Simulation summary

- RbK2H3 [#71]: r2SCAN computed smallest valence-to-conduction band separation at the same k-point 3.63 eV
- calcium tungstate [#88], using the r²SCAN-relaxed structure: G₀W₀@r2SCAN computed smallest valence-to-conduction band separation at the same k-point 6.56 eV
- NaCa2SbCl8 [#10]: HSE06 computed smallest valence-to-conduction band separation at the same k-point 3.86 eV, computed energy gap including spin-orbit interaction 3.73 eV, computed spin-orbit-corrected direct band-gap energy 3.75 eV
- ordered Cs0.5K0.5MnCl3 [#15]: HSE06 computed smallest valence-to-conduction band separation at the same k-point 5.61 eV
- CsTiS2 [Ama2]: HSE06 computed smallest valence-to-conduction band separation at the same k-point 2.02 eV
- C14H16N8O4Pt [#2]: HSE06 computed smallest valence-to-conduction band separation at the same k-point 3.38 eV, computed energy gap including spin-orbit interaction 3.42 eV, computed spin-orbit-corrected direct band-gap energy 3.42 eV
- Ba3NF3 [#11]: HSE06 computed smallest valence-to-conduction band separation at the same k-point 2.63 eV, computed energy gap including spin-orbit interaction 2.27 eV
- C13H21BrMgO [#2]: HSE06 computed smallest valence-to-conduction band separation at the same k-point 5.12 eV, computed energy gap including spin-orbit interaction 5.10 eV